r²SCAN gives tetragonal Ta2W2Ru [I4/mmm] an unscreened Drude plasma energy of 4.77 eV, a minimum Drude plasma frequency over polarization directions of 4.29 eV, a lowest plasmon excitation energy of 15.83 eV, a solar energy absorption of an opaque layer of 40 %, a visible light transmittance of a 10 nm film of 14 % and a spectral width of the indefinite-permittivity range of 0.00 eV.
r²SCAN predicts that tetragonal YCo4Al8 [I4/mmm] has an unscreened Drude plasma energy of 3.28 eV, a minimum Drude plasma frequency over polarization directions of 2.63 eV, a lowest plasmon excitation energy of 17.49 eV, a solar energy absorption of an opaque layer of 43 %, a visible light transmittance of a 10 nm film of 30 % and a spectral width of the indefinite-permittivity range of 0.00 eV.
r²SCAN predicts that rhombohedral Sc4RhGa2Al [R-3m] has an unscreened Drude plasma energy of 3.48 eV, a lowest plasmon excitation energy of 13.77 eV, a solar energy absorption of an opaque layer of 46 %, a visible light transmittance of a 10 nm film of 27 %, a spectral width of the indefinite-permittivity range of 0.00 eV and a mean ε2 over 800–2500 nm (interband only, no Drude term) of 31.
r²SCAN predicts that orthorhombic MgZrAgIn [Pmmm] has an unscreened Drude plasma energy of 4.26 eV, a minimum Drude plasma frequency over polarization directions of 3.46 eV, a lowest plasmon excitation energy of 12.82 eV, a solar energy absorption of an opaque layer of 48 %, a visible light transmittance of a 10 nm film of 37 % and a spectral width of the indefinite-permittivity range of 0.00 eV.